Compound & Space group & System & Functional & Remark & Result \\
\hline
TiSn7O16 & Cmmm & - & r2SCAN & - & volume per atom 11.9 Å³/atom \\
neodymium tritelluride & Cmcm & - & r2SCAN+rVV10 & - & CIELAB lightness 72; a* coordinate in CIELAB color space 17; colour coordinate b* 16; C* 23 \\
CsAuI4O12 & P-1 & - & r2SCAN & - & average atomic basin volume of cesium from Bader analysis 34.4 Å³; average atomic basin volume of gold from Bader analysis 19.6 Å³; average atomic basin volume of iodine from Bader analysis 16.7 Å³; average atomic basin volume of oxygen from Bader analysis 15.9 Å³ \\
CuAlTiS4 & Imma & - & r2SCAN & - & absorption cross section per particle volume (C_abs/V) for a small sphere immersed in water, 400 to 700 nm 13 μm²/μm³; absorption cross section per particle volume (C_abs/V) for a small sphere immersed in water, 700 to 1350 nm 4.7 μm²/μm³ \\
In4GaSb5 & Imm2 & under biaxial strain of +2.4% in the (001) plane, other dimensions fixed & r2SCAN & - & lowest zone-centre optic mode frequency (negative when imaginary) 39.69 1/cm \\
Rb2YPuO4 & P2/m & - & r2SCAN shifted to the HSE06 gap & - & RI at 589 nm (along c) 1.94; refractive index at 589 nm normal to the bc plane 2.07; b-axis refractive index at 589 nm 2.13 \\
SrPb2O2Br2 & C2/m & - & r2SCAN+rVV10 & - & energy above the hull (EAH) 21 meV/atom; cohesive energy (E_coh) 4.17 eV/atom; density 6.51 g/cm³; formation energy per atom including spin-orbit coupling -1.695 eV/atom \\
Ti2MnNiPt2Al2 & P-4m2 & - & r2SCAN & - & CIELAB lightness 77; a* coordinate in CIELAB color space 0.00; colour coordinate b* -2; C* 2 \\
WReSSe3 & Pmn21 & 2D slab, 1-layer & rVV10 & doubtful: the cells may differ in a second way, such as a distortion that only some of them made, so their differences needn't come from the stated change & cleavage energy E_cl 0.50 J m⁻² \\
Au8In3Sn & Cm & - & r2SCAN & - & ΔE_f -0.12 eV/atom \\
potassium metathioborate & R-3c & positive charge carriers (holes) & HSE06 + spin-orbit coupling & - & maximum S²σ/τ at room temperature 5.8 ×10¹⁰ W/(m K² s); maximum S²σ/τ at 600 K 11 ×10¹⁰ W/(m K² s); maximum S²σ/τ at 900 K 13 ×10¹⁰ W/(m K² s) \\
PdGaTeO6 & C2/c & - & r2SCAN & - & rms displacement of Pd along the a axis at 298 K 0.056 angstrom; RMS atomic displacement (Pd, b axis, 298 K) 0.056 angstrom; Pd c-axis RMS displacement at 298 K 0.058 angstrom; rms displacement of Ga along the a axis at 298 K 0.061 angstrom; RMS atomic displacement (Ga, b axis, 298 K) 0.058 angstrom; Ga c-axis RMS displacement at 298 K 0.079 angstrom \\
W2Ti2Ge3Si5 & P4mm & - & PBEsol & - & lowest zone-centre optic mode frequency (negative when imaginary) 126.4 1/cm; phonon-limited in-plane resistivity ρ_ab at room temperature 16.41 micro-ohm cm; c-axis ρ_e-ph at room temperature 23.25 micro-ohm cm; EPC constant λ 0.314; electronic mean free path at room temperature 9.550 nm \\
AlGaTa2O8 & Cm & - & r2SCAN+D3(BJ) & - & calculated smallest valence-to-conduction band gap at the same k-point 4.983 eV \\
La5AsS5 & C2/m & - & r2SCAN+rVV10 & - & 11 component of the elastic stiffness tensor in Voigt notation 116 GPa; 12 component of the elastic stiffness tensor in Voigt notation 24.9 GPa; 13 component of the elastic stiffness tensor in Voigt notation 45.5 GPa; 22 component of the elastic stiffness tensor in Voigt notation 169 GPa; 23 component of the elastic stiffness tensor in Voigt notation 25.8 GPa; 33 component of the elastic stiffness tensor in Voigt notation 128 GPa \\
B8C4Se3S & C2 & - & HSE06 & - & density 4.426 g/cm³; mean NN distance 1.750 angstrom; cell length a 6.020 angstrom; unit-cell parameter b 8.354 angstrom; c-axis length 6.020 angstrom; β (conventional cell) 90.01 deg \\